Zn2GaAl3O8 (space group R-3m), (0001) plane strained biaxially by +2.4%, remaining dimensions unchanged by r²SCAN => mean distance to the nearest neighbour 1.953 Å, shortest distance from Zn to its first shell of neighbours 1.986 Å, longest distance from Zn to its first shell of neighbours 1.994 Å
Rh2GaGe (space group Fm-3m), at the lattice parameters of Co2GaGe by r²SCAN => mean distance to the nearest neighbour 2.483 Å, mean distance from the Rh site to its 8 nearest neighbours 2.483 Å
zinc-blende ZnS, strained +4.5% in shear between [110] and [001] by r²SCAN => mean distance to the nearest neighbour 2.319 Å, shortest distance from Zn to its first shell of neighbours 2.319 Å, longest distance from Zn to its first shell of neighbours 2.349 Å
(10-11)-oriented Mo6Cr7 surface (space group R-3m), 8.2 Å thick film by GGA-PBEsol => mean distance to the nearest neighbour 2.371 Å, distance between the film's outermost nuclei 7.045 Å, shortest distance between two atoms 2.152 Å
LuI3O9 (space group P2_1/c), at the lattice parameters of EuI3O9 by GGA-PBEsol => mean distance to the nearest neighbour 1.875 Å, mean distance from the Lu site to its 9 nearest neighbours 2.435 Å
ScPdNS (space group P4/mmm), at the lattice parameters of ScNiNS by r²SCAN => mean distance to the nearest neighbour 2.260 Å, mean distance from the Pd site to its 6 nearest neighbours 2.349 Å
(11-20)-oriented MgBeZn2Te4 surface (space group P3m1), 10.6 Å thick film by HSE => mean distance to the nearest neighbour 2.562 Å, distance between the film's outermost nuclei 9.500 Å, shortest distance between two atoms 2.359 Å
(10-10)-oriented LaScPd2Ga2 surface (space group P-3m1), 3.8 Å thick film by r²SCAN => mean distance to the nearest neighbour 2.673 Å, distance between the film's outermost nuclei 2.553 Å, shortest distance between two atoms 2.493 Å